Pt5Mo [#65] by r2SCAN -> Drude plasma energy ħΩ_p 4.62 eV, Fermi-surface rms average of v_F 3.62 ×10⁵ m/s, electrical resistivity times electron MFP 9.20 ×10⁻¹⁶ Ω m², lowest free-carrier plasma energy 3.54 eV, ω_p,max 5.13 eV, product of resistivity and electron mean free path along the most favourable axis 7.46 ×10⁻¹⁶ Ω m²